Simulation summary

compound, method, largest longitudinal-mode acousto-optic figure of merit [10⁻¹⁵ s³/kg], maximum Brillouin figure of merit n⁷p²/(ρv) [10⁻⁹ m² s/kg], pressure derivative of the average refractive index (dn/dP) [10⁻³ per GPa], max. stress optical coefficient (SOC) [per TPa]
B-type holmium(III) oxide, r2SCAN+rVV10, 0.84, 53.9, 1.11, 4.56